Calculated properties

Task: estimate the r2SCAN+U result for V6O7F5 (P1).
Answer: C45 -10.6 GPa, C46 -14.6 GPa and C56 33.2 GPa

Task: estimate the r2SCAN+rVV10 result for RbTeS3 (P-1).
Answer: C11 34.3 GPa, C12 6.0 GPa, C13 10.9 GPa, C22 16.2 GPa, C23 11.2 GPa and C33 47.1 GPa

Task: estimate the r²SCAN result for MgCuIn (P-62m).
Answer: C11 135 GPa, C12 45.7 GPa, C13 53.3 GPa, C33 82.6 GPa and C44 30.8 GPa

Q: What does r²SCAN give for Zr2GaSi (P21/m)?
A: The C44 is 138 GPa, the C55 is 83.4 GPa, the C66 is 77.0 GPa, the C15 is -26.9 GPa, the C25 is 17.2 GPa and the C35 is -7.4 GPa.